{"compound": "MnNi5", "space_group": "Cmmm, orthorhombic", "method": "PBEsol", "300 K current-weighted mean free path of conduction electrons [nm]": 22, "conductivity spin polarization (σ_maj − σ_min)/(σ_maj + σ_min) [%]": 64}
{"compound": "TiCoPtZn", "space_group": "F-43m, cubic", "method": "PBEsol", "300 K current-weighted mean free path of conduction electrons [nm]": 5.5, "magnitude of the current spin polarization [%]": 0.0}